Computed values

ZnGaF5 [Immm]
functional: r2SCAN
electron effective mass along c: 0.44 m₀
conduction-band effective mass along a: 0.45 m₀
electron effective mass along the b axis: 0.49 m₀